Sc2C [R-3m] by r²SCAN => unit-cell volume (hexagonal axes, 9 atoms) 159.5 Å³, volume per atom 17.72 Å³
cubic AgCrSe2 [Fd-3m] by r²SCAN => unit-cell volume (Z = 16) 1267 Å³
orthorhombic WRuCoPt [Pmmm] by PET-OMat-S (machine-learned potential) => unit-cell volume 55.51 Å³, number of atoms in the cell 4, volume per atom 13.88 Å³
rhombohedral ordered InTe0.5Se0.5 [R3m] by RPBE+D3 => unit-cell volume (hexagonal axes, 12 atoms) 406.5 Å³
orthorhombic RuIr2NbO8 [Cmmm] by MACE-MPA-0 (machine-learned potential) => unit-cell volume 273.6 Å³, number of atoms in the cell 24, volume per atom 11.40 Å³
monoclinic BiCuHgS3 [Pc] by r2SCAN+rVV10 => unit-cell volume (Z = 2) 274.8 Å³
CsCl-type CsAu [Pm-3m] by HSE06 => unit-cell volume 84.08 Å³, number of atoms in the cell 2
orthorhombic LaCeOs4B4 [F222] by PBE => unit-cell volume 610.0 Å³, number of formula units Z 4
ZrSSe [Pnma] by GFN1-xTB (tight binding) (remark: doubtful: it relaxed to a cell whose proportions differ from the given one's by over 8%) => unit-cell volume 260.8 Å³, number of atoms in the cell 12
monoclinic Li2TaNbO6 [C2] by MACE-MPA-0 (machine-learned potential) => unit-cell volume 252.9 Å³, number of formula units Z 2
tetragonal BaSrO2 [P4/mmm] by AM05 => unit-cell volume 76.83 Å³, number of formula units Z 1, volume per atom 19.21 Å³
W by PBEsol => unit-cell volume (2 atoms) 31.41 Å³
rhombohedral Li2Hg2PSb [R3m] by HISS+SOC => unit-cell volume (hexagonal axes, 18 atoms) 384.4 Å³
trigonal ordered GaP0.5Sb0.5 [P3m1] by r2SCAN+D4 => unit-cell volume 96.35 Å³, number of atoms in the cell 4
hexagonal ZrWSi [P-62m] by LDA => unit-cell volume 146.0 Å³, number of atoms in the cell 9
monoclinic MgZn5GaAl3O12 [Cm] by MACE-MPA-0 (machine-learned potential) => unit-cell volume (44 atoms) 487.0 Å³
hexagonal Cs2PoCl6 [P63mc] by r2SCAN+rVV10 => unit-cell volume 569.2 Å³, number of formula units Z 2, volume per atom 31.62 Å³
rhombohedral K3SbO3 [R3m] by r2SCAN+rVV10 => unit-cell volume (hexagonal axes) 421.1 Å³, number of atoms in the cell 21
trigonal SnB2O3F2 [P3] by r2SCAN+rVV10 => unit-cell volume (24 atoms) 247.2 Å³
FePt2Pd6 [C2/m] by PBEsol => unit-cell volume 259.0 Å³, number of atoms in the cell 18
elpasolite Cs2KAlF6 [Fm-3m] by r2SCAN0 => unit-cell volume (Z = 4) 687.6 Å³
Fe4IrCoSi2 [P-4m2] by PBEsol => unit-cell volume 89.96 Å³, number of atoms in the cell 8
monoclinic NiTcF6 [P21/c] by r2SCAN+U => unit-cell volume (16 atoms) 205.1 Å³, volume per atom 12.82 Å³
monoclinic LaBi3O6 [C2/c] by r2SCAN+rVV10 => unit-cell volume (Z = 4) 719.2 Å³